* 1T-platinum(IV) sulfide (#164), F incorporated on the S sublattice, at the chemical potential limit most favorable to the defect: r2SCAN+rVV10 with HSE06 band edges formation energy at the VBM for charge state +1 0.69 eV, formation energy at the VBM for charge state 0 1.15 eV, formation energy at the VBM for charge state -1 2.00 eV
* SnCdCu₂Se₂S₂ (#5), Cd vacancy, at the chemical potential limit most favorable to the defect: r2SCAN with HSE06 band edges formation energy at the VBM for charge state 0 1.98 eV, formation energy at the VBM for charge state -1 2.09 eV, formation energy at the VBM for charge state -2 2.27 eV
* CaZn2As2 (P-3m1), As on Zn's site, in the growth that favours it most: r2SCAN with HSE06 band edges (remark: further charges may be stable) formation energy at the VBM for charge state +1 1.32 eV, formation energy at the VBM for charge state 0 2.60 eV
* AuSeO₃Cl (#2), S incorporated on the Cl sublattice, 2i, frac. coords. 0.27 0.2 0.43, atomic μ fixed by the host's decomposition phases: r2SCAN+rVV10 with HSE06 band edges formation energy at the VBM for charge state +1 4.00 eV, formation energy at the VBM for charge state 0 5.06 eV, formation energy at the VBM for charge state -1 7.47 eV
* 8H-zinc(II) sulfide, O incorporated on the S sublattice, growth environment in which the defect forms most readily, lattice site 2b (1/3, 2/3, 0.84): r2SCAN with HSE06 band edges formation energy at the VBM for charge state 0 0.62 eV, formation energy at the VBM for charge state -1 4.34 eV, formation energy at the VBM for charge state -2 8.29 eV
* potassium calcium trifluoride (#62), Ca self-interstitial, at the chemical potential limit most favorable to the defect: r2SCAN with HSE06 band edges (remark: further charges may be stable) formation energy at the VBM for charge state +2 -11.06 eV
* silver(I) nitrate (#161), Co incorporated on the Ag sublattice, Δμ from equilibrium with the host's decomposition products: r2SCAN with HSE06 band edges (remark: further charges may be stable) formation energy at the VBM for charge state +2 0.38 eV, formation energy at the VBM for charge state +1 0.68 eV, formation energy at the VBM for charge state 0 3.16 eV
* zircon-type lanthanum orthovanadate, H at an interstitial site, at the chemical potential limit most favorable to the defect: r2SCAN with HSE06 band edges formation energy at the VBM for charge state +1 -2.15 eV, formation energy at the VBM for charge state 0 1.41 eV, formation energy at the VBM for charge state -1 6.50 eV
* DyRbO₂ (#166), Mg incorporated on the Dy sublattice, at the chemical potential limit most favorable to the defect: r2SCAN with HSE06 band edges formation energy at the VBM for charge state +1 1.37 eV, formation energy at the VBM for charge state 0 1.78 eV, formation energy at the VBM for charge state -1 2.96 eV
* TiBa₂S₄ (#11), Ti vacancy, at the chemical potential limit most favorable to the defect: r2SCAN+rVV10 with HSE06 band edges formation energy at the VBM for charge state +2 -1.05 eV, formation energy at the VBM for charge state +1 0.36 eV, formation energy at the VBM for charge state 0 1.53 eV, formation energy at the VBM for charge state -1 3.78 eV, formation energy at the VBM for charge state -2 5.38 eV, formation energy at the VBM for charge state -4 11.53 eV
* ZrSnF6 (P2/c), interstitial H, in the growth that favours it most: r2SCAN+rVV10 with HSE06 band edges (remark: further charges may be stable) formation energy at the VBM for charge state +1 -1.06 eV, formation energy at the VBM for charge state -1 5.33 eV
* KTP-type potassium germanyl phosphate, Sb incorporated on the Ge sublattice, 4a (0.13, 0.5, 0.56), allowed μi giving the lowest defect ΔHf: r2SCAN with HSE06 band edges formation energy at the VBM for charge state +1 -2.83 eV, formation energy at the VBM for charge state 0 1.37 eV, formation energy at the VBM for charge state -1 5.04 eV
* Ba3CaSi2 (Ibam), interstitial H, in the growth that favours it most: r2SCAN with HSE06 band edges formation energy at the VBM for charge state +1 0.42 eV, formation energy at the VBM for charge state -1 0.87 eV
* MgSr₂H₆ (#164), Mg on the Sr site, Δμ from equilibrium with the host's decomposition products: r2SCAN with HSE06 band edges formation energy at the VBM for charge state +2 -0.98 eV, formation energy at the VBM for charge state 0 1.11 eV, formation energy at the VBM for charge state -1 4.47 eV, formation energy at the VBM for charge state -2 7.83 eV
* AlCuTeS (#9), S on the Te site, at the chemical potential limit most favorable to the defect: r2SCAN with HSE06 band edges formation energy at the VBM for charge state 0 0.21 eV, formation energy at the VBM for charge state -1 2.69 eV, formation energy at the VBM for charge state -2 4.94 eV, formation energy at the VBM for charge state -3 8.16 eV
* Ga₇InO₁₂ (#2), Ga on the In site, at the chemical potential limit most favorable to the defect: r2SCAN with HSE06 band edges formation energy at the VBM for charge state 0 -0.05 eV
* HfS2 (Fd-3m), Zr on Hf's site, in the growth that favours it most: r2SCAN with HSE06 band edges formation energy at the VBM for charge state +2 0.39 eV, formation energy at the VBM for charge state 0 0.11 eV
* MoIn₆O₁₂ (#148), Sn incorporated on the In sublattice, at the chemical potential limit most favorable to the defect: r2SCAN with HSE06 band edges (remark: further charges may be stable) formation energy at the VBM for charge state +1 -2.89 eV
* half-Heusler BiPdDy, Bi vacancy, at the chemical potential limit most favorable to the defect: r2SCAN with HSE06 band edges formation energy at the VBM for charge state +2 3.67 eV, formation energy at the VBM for charge state +1 2.99 eV, formation energy at the VBM for charge state 0 3.12 eV
* In₂AsP (#122), Mg incorporated on the In sublattice, at the chemical potential limit most favorable to the defect: r2SCAN+rVV10 with HSE06 band edges formation energy at the VBM for charge state 0 1.02 eV, formation energy at the VBM for charge state -1 1.05 eV
* CdHgS₂ (#31), Hg vacancy, at the chemical potential limit most favorable to the defect: r2SCAN+rVV10 with HSE06 band edges (remark: further charges may be stable) formation energy at the VBM for charge state +4 0.59 eV, formation energy at the VBM for charge state +2 0.77 eV, formation energy at the VBM for charge state +1 1.47 eV, formation energy at the VBM for charge state 0 1.81 eV, formation energy at the VBM for charge state -2 3.19 eV
* YBO₂Se (#36), O vacancy, 4a (0, 0.03, 0.08), allowed μi giving the lowest defect ΔHf: r2SCAN with HSE06 band edges formation energy at the VBM for charge state 0 1.40 eV, formation energy at the VBM for charge state -1 4.49 eV, formation energy at the VBM for charge state -2 8.50 eV
* β-Ge3N4 (P63/m), C on N's site, site 6h at 0.33 0.3 0.25, in equilibrium with the phases into which the crystal would decompose: r2SCAN with HSE06 band edges formation energy at the VBM for charge state 0 2.48 eV, formation energy at the VBM for charge state -1 4.37 eV
* magnesium selenate (#63), S incorporated on the O sublattice, Wyckoff position 8f (0, 0.24, 0.04), chemical potentials set by the host's decomposition products: r2SCAN with HSE06 band edges formation energy at the VBM for charge state +4 1.65 eV, formation energy at the VBM for charge state +3 2.18 eV, formation energy at the VBM for charge state +2 1.41 eV, formation energy at the VBM for charge state +1 3.71 eV, formation energy at the VBM for charge state 0 7.08 eV, formation energy at the VBM for charge state -2 18.06 eV
* BaMgO2 (P4/nmm), N on O's site, site 2c at 0.25 0.25 0.66, in the growth that favours it most: r2SCAN with HSE06 band edges formation energy at the VBM for charge state 0 1.23 eV, formation energy at the VBM for charge state -1 3.75 eV
* cesium tetrafluoroantimonate (#55), O incorporated on the F sublattice, Wyckoff position 4h (0.16, 0.1, 0.5), at the chemical potential limit most favourable to the defect: r2SCAN with HSE06 band edges formation energy at the VBM for charge state +1 -0.25 eV, formation energy at the VBM for charge state -1 3.83 eV
* Mg3CdTe4 (P-4m2), In on Cd's site, in the growth that favours it most: r2SCAN+rVV10 with HSE06 band edges formation energy at the VBM for charge state +1 -1.16 eV, formation energy at the VBM for charge state -1 3.16 eV
* Ag2CdSiTe2Se2 (C2), N on Te's site, in the growth that favours it most: r2SCAN+rVV10 with HSE06 band edges formation energy at the VBM for charge state 0 3.83 eV, formation energy at the VBM for charge state -1 3.90 eV
* RuSi₄P₄ (#1), P vacancy, 1a (0.16, 0.02, 0.32), allowed μi giving the lowest defect ΔHf: r2SCAN with HSE06 band edges formation energy at the VBM for charge state +1 1.67 eV, formation energy at the VBM for charge state 0 2.76 eV, formation energy at the VBM for charge state -1 4.04 eV, formation energy at the VBM for charge state -2 5.90 eV, formation energy at the VBM for charge state -3 7.80 eV
* Bi₂AgSe₃Cl (#11), F incorporated on the Se sublattice, 2e site, x = 0.69, y = 0.25, z = 0.59, in the growth limit that most favours the defect: r2SCAN+rVV10 with HSE06 band edges formation energy at the VBM for charge state +1 -0.09 eV, formation energy at the VBM for charge state 0 1.01 eV, formation energy at the VBM for charge state -1 2.52 eV
* niocalite (NbCa₇Si₄O₁₇F), Ca vacancy, 2a (0, 0.12, 0), allowed μi giving the lowest defect ΔHf: r2SCAN with HSE06 band edges formation energy at the VBM for charge state +1 2.82 eV, formation energy at the VBM for charge state -1 4.54 eV, formation energy at the VBM for charge state -2 6.71 eV
* brookite titania, F incorporated on the O sublattice, 8c site at fractional coordinates (0.18, 0.51, 0.35), growth optimized for forming this defect: r2SCAN with HSE06 band edges (remark: further charges may be stable) formation energy at the VBM for charge state +1 -3.40 eV